DFT results

When hexagonal LaCd3Al2 (No. 191) is calculated with PET-OMat-S (machine-learned potential), the unit-cell volume (6 atoms) is 138.9 Å³.

When L12 PdCu3 is calculated with revPBE, the unit-cell volume (4 atoms) is 52.68 Å³.

When wurtzite-derived beryllium silicon nitride is calculated with HSE06, the unit-cell volume (16 atoms) is 132.4 Å³ and the volume per atom is 8.277 Å³.

We ran PET-OMat-S (machine-learned potential) on orthorhombic magnesium metasilicate (No. 62) and found that its unit-cell volume is 167.9 Å³ and its number of formula units Z is 4.

When tetragonal Ca3Pd4Si4N3 (No. 139) is calculated with r2SCAN, the unit-cell volume (Z = 2) is 443.8 Å³.

We ran PET-OMat-S (machine-learned potential) on orthorhombic Ag5Cu4 (No. 42) and found that its unit-cell volume (36 atoms) is 546.4 Å³ and its volume per atom is 15.18 Å³.

We ran PBE on CsCl-type ZrCu and found that its unit-cell volume is 34.87 Å³ and its number of formula units Z is 1.

We ran r2SCAN on orthorhombic Ga3AlP3As (No. 38) and found that its unit-cell volume is 334.7 Å³ and its number of atoms in the cell is 16.